Simulation summary

Ba3LaBiS6 [R-3c, #167]; r2SCAN+rVV10; vibrational free energy (50 K) 26 meV/atom; vibrational free energy (100 K) 21 meV/atom; vibrational free energy (200 K) -3 meV/atom; vibrational free energy (298 K) -37 meV/atom; vibrational free energy (600 K) -186 meV/atom; vibrational free energy (1000 K) -442 meV/atom
ScGa2MoO6 [C2/c, #15]; r2SCAN+U; vibrational free energy (50 K) 71 meV/atom; vibrational free energy (100 K) 70 meV/atom; vibrational free energy (200 K) 62 meV/atom; vibrational free energy (298 K) 48 meV/atom; vibrational free energy (600 K) -32 meV/atom; vibrational free energy (1000 K) -192 meV/atom
monoclinic samarium oxymolybdate; r2SCAN; vibrational free energy (50 K) 65 meV/atom; vibrational free energy (100 K) 63 meV/atom; vibrational free energy (200 K) 53 meV/atom; vibrational free energy (298 K) 35 meV/atom; vibrational free energy (600 K) -57 meV/atom; vibrational free energy (1000 K) -234 meV/atom
C14 Laves phase KAu2 [P63/mmc]; r2SCAN; vibrational free energy (50 K) 16 meV/atom; vibrational free energy (100 K) 7 meV/atom; vibrational free energy (200 K) -25 meV/atom; vibrational free energy (298 K) -69 meV/atom; vibrational free energy (600 K) -248 meV/atom; vibrational free energy (1000 K) -545 meV/atom
BaSr2Ca2F10 [I4/mmm]; r2SCAN; vibrational free energy (50 K) 41 meV/atom; vibrational free energy (100 K) 39 meV/atom; vibrational free energy (200 K) 26 meV/atom; vibrational free energy (298 K) 3 meV/atom; vibrational free energy (600 K) -109 meV/atom; vibrational free energy (1000 K) -317 meV/atom
YbNiSi2 [Cmcm, #63]; r2SCAN; vibrational free energy (50 K) 41 meV/atom; vibrational free energy (100 K) 38 meV/atom; vibrational free energy (200 K) 23 meV/atom; vibrational free energy (298 K) -2 meV/atom; vibrational free energy (600 K) -119 meV/atom; vibrational free energy (1000 K) -332 meV/atom
YMg2Cr3S8 [R-3m, #166]; r2SCAN; vibrational free energy (50 K) 45 meV/atom; vibrational free energy (100 K) 43 meV/atom; vibrational free energy (200 K) 31 meV/atom; vibrational free energy (298 K) 9 meV/atom; vibrational free energy (600 K) -97 meV/atom; vibrational free energy (1000 K) -297 meV/atom
BaGaAlSe4 [P4/nbm, #125]; r2SCAN+rVV10; vibrational free energy (50 K) 29 meV/atom; vibrational free energy (100 K) 24 meV/atom; vibrational free energy (200 K) 2 meV/atom; vibrational free energy (298 K) -32 meV/atom; vibrational free energy (600 K) -176 meV/atom; vibrational free energy (1000 K) -427 meV/atom
La2InGe2 [P4/mbm, #127]; r2SCAN; vibrational free energy (50 K) 19 meV/atom; vibrational free energy (100 K) 12 meV/atom; vibrational free energy (200 K) -15 meV/atom; vibrational free energy (298 K) -55 meV/atom; vibrational free energy (600 K) -221 meV/atom; vibrational free energy (1000 K) -500 meV/atom
CdThMo3O12 [P63/m, #176]; r2SCAN; vibrational free energy (50 K) 68 meV/atom; vibrational free energy (100 K) 65 meV/atom; vibrational free energy (200 K) 53 meV/atom; vibrational free energy (298 K) 33 meV/atom; vibrational free energy (600 K) -65 meV/atom; vibrational free energy (1000 K) -248 meV/atom
Mn3Sn2 [Pnma, #62]; r2SCAN; vibrational free energy (50 K) 27 meV/atom; vibrational free energy (100 K) 23 meV/atom; vibrational free energy (200 K) 2 meV/atom; vibrational free energy (298 K) -31 meV/atom; vibrational free energy (600 K) -173 meV/atom; vibrational free energy (1000 K) -422 meV/atom
ZnScAlS4 [Imma, #74]; r2SCAN; vibrational free energy (50 K) 44 meV/atom; vibrational free energy (100 K) 42 meV/atom; vibrational free energy (200 K) 29 meV/atom; vibrational free energy (298 K) 7 meV/atom; vibrational free energy (600 K) -102 meV/atom; vibrational free energy (1000 K) -304 meV/atom
CuIn4AlSe8 [P-42m, #111]; r2SCAN+rVV10; vibrational free energy (50 K) 26 meV/atom; vibrational free energy (100 K) 21 meV/atom; vibrational free energy (200 K) -4 meV/atom; vibrational free energy (298 K) -39 meV/atom; vibrational free energy (600 K) -190 meV/atom; vibrational free energy (1000 K) -449 meV/atom
CrTeS [F-43m, #216]; r2SCAN; vibrational free energy (50 K) 33 meV/atom; vibrational free energy (100 K) 29 meV/atom; vibrational free energy (200 K) 8 meV/atom; vibrational free energy (298 K) -23 meV/atom; vibrational free energy (600 K) -159 meV/atom; vibrational free energy (1000 K) -399 meV/atom
AgZnF4 [P21/c, #14]; r2SCAN; vibrational free energy (50 K) 43 meV/atom; vibrational free energy (100 K) 40 meV/atom; vibrational free energy (200 K) 25 meV/atom; vibrational free energy (298 K) 0.0 meV/atom; vibrational free energy (600 K) -116 meV/atom; vibrational free energy (1000 K) -328 meV/atom
CdZn3S4 [P-43m]; r2SCAN; vibrational free energy (50 K) 37 meV/atom; vibrational free energy (100 K) 33 meV/atom; vibrational free energy (200 K) 16 meV/atom; vibrational free energy (298 K) -12 meV/atom; vibrational free energy (600 K) -137 meV/atom; vibrational free energy (1000 K) -363 meV/atom
ZrCoGa [P-62m, #189]; r2SCAN; vibrational free energy (50 K) 32 meV/atom; vibrational free energy (100 K) 29 meV/atom; vibrational free energy (200 K) 13 meV/atom; vibrational free energy (298 K) -15 meV/atom; vibrational free energy (600 K) -142 meV/atom; vibrational free energy (1000 K) -370 meV/atom
niobium triselenide [P21/m, #11]; r2SCAN+rVV10; vibrational free energy (50 K) 31 meV/atom; vibrational free energy (100 K) 28 meV/atom; vibrational free energy (200 K) 9 meV/atom; vibrational free energy (298 K) -20 meV/atom; vibrational free energy (600 K) -152 meV/atom; vibrational free energy (1000 K) -387 meV/atom
BiInSe2 [R3m, #160]; r2SCAN+rVV10; vibrational free energy (50 K) 14 meV/atom; vibrational free energy (100 K) 5 meV/atom; vibrational free energy (200 K) -28 meV/atom; vibrational free energy (298 K) -74 meV/atom; vibrational free energy (600 K) -258 meV/atom; vibrational free energy (1000 K) -562 meV/atom
gadolinium copper oxide [Cmce, #64]; r2SCAN; vibrational free energy (50 K) 54 meV/atom; vibrational free energy (100 K) 52 meV/atom; vibrational free energy (200 K) 41 meV/atom; vibrational free energy (298 K) 21 meV/atom; vibrational free energy (600 K) -78 meV/atom; vibrational free energy (1000 K) -266 meV/atom
Ag2MgCr2O8 [Amm2]; r2SCAN; vibrational free energy (50 K) 67 meV/atom; vibrational free energy (100 K) 63 meV/atom; vibrational free energy (200 K) 49 meV/atom; vibrational free energy (298 K) 27 meV/atom; vibrational free energy (600 K) -76 meV/atom; vibrational free energy (1000 K) -267 meV/atom
YInTeO6 [P-31c, #163]; r2SCAN; vibrational free energy (50 K) 69 meV/atom; vibrational free energy (100 K) 67 meV/atom; vibrational free energy (200 K) 58 meV/atom; vibrational free energy (298 K) 43 meV/atom; vibrational free energy (600 K) -41 meV/atom; vibrational free energy (1000 K) -208 meV/atom
wurtzite BP [P63mc]; r2SCAN; vibrational free energy (50 K) 102 meV/atom; vibrational free energy (100 K) 102 meV/atom; vibrational free energy (200 K) 99 meV/atom; vibrational free energy (298 K) 92 meV/atom; vibrational free energy (600 K) 41 meV/atom; vibrational free energy (1000 K) -78 meV/atom
ZnAl4O7 [C2/c, #15]; r2SCAN; vibrational free energy (50 K) 86 meV/atom; vibrational free energy (100 K) 86 meV/atom; vibrational free energy (200 K) 79 meV/atom; vibrational free energy (298 K) 67 meV/atom; vibrational free energy (600 K) -1 meV/atom; vibrational free energy (1000 K) -145 meV/atom
Ba2PbB6O12 [R-3c, #167]; r2SCAN; vibrational free energy (50 K) 103 meV/atom; vibrational free energy (100 K) 101 meV/atom; vibrational free energy (200 K) 90 meV/atom; vibrational free energy (298 K) 73 meV/atom; vibrational free energy (600 K) -7 meV/atom; vibrational free energy (1000 K) -164 meV/atom
ZrSnO4 [I-4m2, #119]; r2SCAN; vibrational free energy (50 K) 69 meV/atom; vibrational free energy (100 K) 67 meV/atom; vibrational free energy (200 K) 59 meV/atom; vibrational free energy (298 K) 44 meV/atom; vibrational free energy (600 K) -39 meV/atom; vibrational free energy (1000 K) -205 meV/atom
Ba2Cu2P2Te2O13 [C2/c, #15]; r2SCAN; vibrational free energy (50 K) 72 meV/atom; vibrational free energy (100 K) 70 meV/atom; vibrational free energy (200 K) 58 meV/atom; vibrational free energy (298 K) 39 meV/atom; vibrational free energy (600 K) -55 meV/atom; vibrational free energy (1000 K) -232 meV/atom
BaTeF [C2/m]; r2SCAN+rVV10; vibrational free energy (50 K) 23 meV/atom; vibrational free energy (100 K) 17 meV/atom; vibrational free energy (200 K) -9 meV/atom; vibrational free energy (298 K) -47 meV/atom; vibrational free energy (600 K) -205 meV/atom; vibrational free energy (1000 K) -475 meV/atom
V6Si5 [Ibam, #72]; r2SCAN; vibrational free energy (50 K) 54 meV/atom; vibrational free energy (100 K) 53 meV/atom; vibrational free energy (200 K) 45 meV/atom; vibrational free energy (298 K) 28 meV/atom; vibrational free energy (600 K) -63 meV/atom; vibrational free energy (1000 K) -240 meV/atom
PdGeS3 [C2/m]; r2SCAN+rVV10; vibrational free energy (50 K) 43 meV/atom; vibrational free energy (100 K) 40 meV/atom; vibrational free energy (200 K) 25 meV/atom; vibrational free energy (298 K) 1 meV/atom; vibrational free energy (600 K) -115 meV/atom; vibrational free energy (1000 K) -326 meV/atom
K2MoO2S2 [C2/c]; r2SCAN+rVV10; vibrational free energy (50 K) 46 meV/atom; vibrational free energy (100 K) 42 meV/atom; vibrational free energy (200 K) 24 meV/atom; vibrational free energy (298 K) -3 meV/atom; vibrational free energy (600 K) -127 meV/atom; vibrational free energy (1000 K) -349 meV/atom
lithium hexafluorobismuthate [R-3, #148]; r2SCAN; vibrational free energy (50 K) 51 meV/atom; vibrational free energy (100 K) 48 meV/atom; vibrational free energy (200 K) 34 meV/atom; vibrational free energy (298 K) 11 meV/atom; vibrational free energy (600 K) -97 meV/atom; vibrational free energy (1000 K) -298 meV/atom